DFT results

According to DFT-r2SCAN, Ca2Ru2Ga2C (space group C2/m) has a formation energy per atom of -0.43 eV/atom. According to r2SCAN+rVV10, R-3m B(01-12) on F-43m LiZnN(110), fit 2 has a work of separation (WoS) of 2.81 J/m², a minimum interfacial distance of 1.47 Å and an interface dipole of 2.02 eV. At the r2SCAN with HSE06 band edges level, a fluorine-on-sulfur substitution (F_S) in alpha-sodium antimony disulfide (in the growth that favours it most) (remark: further charges may be stable) shows a formation energy in the +1 charge state with the Fermi level at the valence band maximum of 0.20 eV and a formation energy in the -1 charge state with the Fermi level at the valence band maximum of 1.99 eV. At the r2SCAN+rVV10 level, C7H5LaO7S (space group P-1) shows a shortest H–O distance of 0.97 Å, a shortest H–C distance of 1.08 Å, a shortest C–O distance of 1.25 Å, a shortest C–C distance of 1.38 Å, a shortest O–S distance of 1.46 Å and a shortest La–O distance of 2.44 Å. According to DFT-HSE06, Au6PdMg (space group I4/mmm) has a calculated VBM–CBM gap of 0.00 eV. According to r2SCAN + SOC, holes in Sr6Se5 (space group C2/m) (remark: The undoped crystal's own electrons and holes change the coefficient by 10 μV/K or more up to 10¹⁸ per cm³ at 300 K, up to 10²⁰ at 600 K and up to 10²⁰ at 900 K, and the second set's often at heavier doping and lower temperature too. Those values, of which some even have their sign reversed, hang on the gap, and on giving electrons and holes the same relaxation time. r2SCAN usually makes a gap too narrow. HSE06 gives these bands a gap of 0.71 eV) has an absolute Seebeck coefficient S(T = 900 K) at doping level N = 1e+18 cm⁻³ of -260 uV/K, an absolute Seebeck coefficient S(T = 900 K) at doping level N = 1e+19 cm⁻³ of -249 uV/K, an absolute Seebeck coefficient S(T = 900 K) at doping level N = 1e+20 cm⁻³ of -31 uV/K and an absolute Seebeck coefficient S(T = 900 K) at doping level N = 1e+21 cm⁻³ of 163 uV/K. At the r2SCAN with the coupling to phonons level, Nb2Ti3C3N2 (space group P63mc) shows a Sommerfeld constant from r2SCAN with any spin-orbit coupling correction included of 11.22 mJ/(mol K²). According to DFT-r2SCAN, TaHf2Sc3N6 (space group C2/m) has an electronic density of states at the Fermi level N(EF) of 0.27 per eV per atom.